| compound | space group | functional | birefringence | refractive index |
|---|---|---|---|---|
| zinc-blende Ge0.5Si0.5 | - | HSEsol, of the electrons alone, at long wavelengths | 0.000 | 3.515 |
| Mg2HgSe3 | Cmc21 | HSEsol, of the electrons alone, at long wavelengths | 0.037 | 2.318 |